First-principles data

At the r²SCAN+U level, FeKO₄Pd (space group P2/m) shows a magnetization M of 0.00 μ_B/atom.

At the r²SCAN level, PVZr (space group P4/nmm) shows an E_form of -1.21 eV atom⁻¹.

At the HSE06 level, CoF₆Ru (space group P1) shows a largest magnitude of the magnetisation integrated over one Co-centred atomic sphere of 2.64 μ_B and a largest magnitude of the magnetisation integrated over one Ru-centred atomic sphere of 1.21 μ_B.

According to r²SCAN, CuTa₂ (space group I4/mmm) (fixed Ta₂Pt cell) has an average nearest-neighbour interatomic distance of 2.826 Å and an average Cu-site bond length (12 nearest neighbors) of 2.829 Å.

At the HSE06+SOC level, holes in rhombohedral Sb₂Se₃ (space group R3̄m) shows a S (300 K, doping 1e+18 cm⁻³) of 266 μV K⁻¹, a S (300 K, doping 1e+19 cm⁻³) of 124 μV K⁻¹ and a S (300 K, doping 1e+20 cm⁻³) of 103 μV K⁻¹.

At the r²SCAN level, Hf₂Pt₄Zn₃ (space group C2/m) shows an ε″ (interband, 0.5 eV) of 42, an ε″ (interband, 0.75 eV) of 34, an ε″ (interband, 1 eV) of 30, an ε″ (interband, 1.25 eV) of 26, an ε″ (interband, 1.5 eV) of 25 and an ε″ (interband, 2 eV) of 25.

At the r²SCAN+rVV10 level, Co₃IrTe₈ (space group C2/m) shows an ωp of 3.91 eV, an rms Fermi velocity ⟨v_F²⟩^(1/2) of 5.61 ×10⁵ m/s, a λ × ρ0 of 19.4 ×10⁻¹⁶ Ω m², a minimum unscreened plasma frequency of 2.93 eV, a max. plasma freq. of 4.46 eV and a resistivity–mean free path product along the best axis of 15.1 ×10⁻¹⁶ Ω m².

At the r²SCAN level, Pt5SnSi (space group P4/mmm) shows a volume-normalized absorption cross section of a small nanosphere in water (400–700 nm) of 12 μm²/μm³ and a volume-normalized absorption cross section of a small nanosphere in water (700–1350 nm) of 2.3 μm²/μm³.

According to r²SCAN, a neutral gallium-site vacancy in ordered Ga₀.₇₅Al₀.₂₅P (space group P4̄3m) (in the gallium-rich limit) has a defect formation enthalpy ΔHf of 4.94 eV.

At the r²SCAN+U level, the (110) surface of MnSiO3 (space group C2/c) (ending in O over Mn, from the bulk band edges) shows an E_vac − E_VBM of 6.46 eV.

According to r²SCAN, CaCu₆Zn₆ (space group Immm) has an ωp of 5.51 eV, an rms Fermi velocity ⟨v_F²⟩^(1/2) of 7.39 ×10⁵ m/s, a λ × ρ0 of 12.9 ×10⁻¹⁶ Ω m², a minimum unscreened plasma frequency of 5.19 eV, a max. plasma freq. of 6.04 eV and a resistivity–mean free path product along the best axis of 11.3 ×10⁻¹⁶ Ω m².

According to r²SCAN, F₇K₂TlZn₂ (space group I4/mmm) has a computed bandgap energy of 4.73 eV.